Computed values

compound & space group & functional & remark & result \\
\hline
Li$_{2}$NiFeO$_{4}$ & P$\bar{1}$, #2 & r²SCAN & - & volume of the conventional unit cell 69.60 Å³; number of formula units Z 1; volume per atom 8.700 Å³ \\
V3ZnB8 & P6/mmm & r²SCAN & - & volume of the conventional unit cell 98.28 Å³; number of atoms in the cell 12 \\
SrZrSi & P4/nmm, #129 & r²SCAN & - & volume of the conventional unit cell 179.9 Å³; number of formula units Z 2; volume per atom 29.98 Å³ \\
Sc$_{4}$Sb$_{3}$Se & Cmmm, #65 & r2SCAN+rVV10 & - & volume of the conventional unit cell (Z = 2) 382.7 Å³ \\
indium antimonide (InSb) & R$\bar{3}$m, #166 & r²SCAN & - & volume of the conventional unit cell (hexagonal axes) 169.2 Å³; number of atoms in the cell 6 \\
RhNiP & F-43m & SOGGA & - & volume of the conventional unit cell 151.2 Å³; number of atoms in the cell 12; volume per atom 12.60 Å³ \\
Mg3HgSSe3 & Amm2 & HSE06 & - & volume of the conventional unit cell 418.6 Å³; number of formula units Z 2 \\
BiCdO$_{2}$I & P4mm, #99 & r2SCAN+rVV10 & - & volume of the conventional unit cell (5 atoms) 113.7 Å³ \\
chalcopyrite silver indium selenide & I$\bar{4}$2d, #122 & r2SCAN+rVV10 & - & volume of the conventional unit cell 441.6 Å³; number of atoms in the cell 16 \\
DyCo3B2 & P6/mmm & r²SCAN & - & volume of the conventional unit cell 63.96 Å³; number of formula units Z 1 \\
Ba$_{2}$TiMnO$_{6}$ & P4/mmm, #123 & MACE-MPA-0 (machine-learned potential) & not the ground state & volume of the conventional unit cell (10 atoms) 129.0 Å³; volume per atom 12.90 Å³ \\
titanium monosilicide (TiSi) & Fm$\bar{3}$m, #225 & PBE & - & volume of the conventional unit cell (Z = 4) 132.1 Å³; volume per atom 16.52 Å³ \\
Sc$_{3}$Hf$_{2}$Zr & P2$_{1}$/m, #11 & r²SCAN & - & volume of the conventional unit cell 281.8 Å³; number of atoms in the cell 12 \\
matlockite-type barium hydride chloride & - & HSE06 & - & volume of the conventional unit cell 140.4 Å³; number of atoms in the cell 6 \\
IrIn$_{2}$ & P4/mmm, #123 & r2SCAN-L & - & volume of the conventional unit cell (3 atoms) 62.45 Å³ \\
CoIr & R$\bar{3}$m, #166 & PBEsol & not the ground state & volume of the conventional unit cell (hexagonal axes) 74.46 Å³; number of atoms in the cell 6 \\